Q: What does HISS give for CuAgHgI4 (I-4)?
A: The unit cell volume (Z = 2) is 508.4 Å³.

Task: estimate the PBE+D3 result for SbOF (R3).
Answer: unit cell volume (hexagonal axes) 533.8 Å³ and number of formula units Z 9